formula, space group, system, functional, atomic volume [Å³/atom]
Mg4Hg2STe5, "P3m1, trigonal", at 1 GPa, HSE06, 25.1
Ni3Au3Sn2, "Pm, monoclinic", -, r2SCAN, 15.7
TaNbSe, "P4/nmm, tetragonal", -, r2SCAN+D3(BJ), 18.6
IrAgAuZn6, "Cm, monoclinic", -, PBEsol, 14.3